compound & symmetry & method & result \\
\hline
layered LiCoO2 & - & DFT (LDA) & conventional cell volume (hexagonal axes, Z = 3) 92.66 Å³ \\
MgBr2 & P63mc & rev-vdW-DF2 & conventional cell volume (6 atoms) 159.3 Å³ \\
Ti2NbN3 & Immm & DFT (PBEsol) & conventional cell volume (12 atoms) 116.5 Å³ \\
Ni3In4Sn & P4mm & MACE-MPA-0 (machine-learned potential) & conventional cell volume (8 atoms) 150.2 Å³ \\
wurtzite CdTe & P63mc & DFT (r2SCAN) & conventional cell volume 141.1 Å³; number of atoms in the cell 4 \\
HfTi2O6 & C2 & DFT (PBE) & conventional cell volume (18 atoms) 387.0 Å³ \\
TeSe3 & P3121 & r²SCAN+rVV10 & conventional cell volume 341.2 Å³; number of atoms in the cell 12 \\
Y3Sc2GaN6 & P3m1 & MACE-MPA-0 (machine-learned potential) & conventional cell volume (Z = 1) 153.8 Å³; volume per atom 12.81 Å³ \\
LaYV2O8 & I-4 & DFT (LDA) & conventional cell volume (24 atoms) 290.2 Å³ \\
MnFe2CoNi8 & P4/mmm & MEAM (force field) & conventional cell volume (12 atoms) 134.9 Å³ \\
ordered Ga0.125Al0.875As & C2/m & PET-OMAD-S (machine-learned potential) & conventional cell volume (32 atoms) 581.0 Å³ \\
Cd6Zn6S9TeSe2 & P31m & Stillinger-Weber (force field) & conventional cell volume (Z = 1) 561.8 Å³ \\
Ge3Si & Imm2 & GFN1-xTB (tight binding) & conventional cell volume (16 atoms) 379.3 Å³ \\
MgSn4N5 & Immm & PET-MAD-S 1.6 (machine-learned potential) & conventional cell volume 257.7 Å³; number of formula units Z 2; volume per atom 12.89 Å³ \\
Zr3Mo2Si3 & P63/mcm & revTPSS & conventional cell volume 268.2 Å³; number of atoms in the cell 16 \\
Ag3VSe4 & P-43m & DFT (r2SCAN) & conventional cell volume (8 atoms) 233.9 Å³ \\